{"compound": "Pb₂NiWO₆", "space_group": "Fm-3m, cubic", "method": "r²SCAN+U shifted to the HSE06 gap", "optical absorption edge at 10 μm⁻¹ (direct transitions only) [eV]": 4.19, "direct optical absorption coefficient α at λ = 589 nm [per μm]": 0.00, "limiting efficiency of a 0.5-micrometre-thick solar cell based on the direct absorption spectrum [%]": 0.1}
{"compound": "SrAgAsS₄", "space_group": "I-4, tetragonal", "method": "DFT-HSE06", "crystal density [g/cm3]": 3.181, "mean nearest-neighbour distance [angstrom]": 2.332, "unit cell dimension a [angstrom]": 6.858, "cell parameter along the c axis [angstrom]": 8.849, "average distance from the Sr site to its 4 nearest neighbors [angstrom]": 2.940}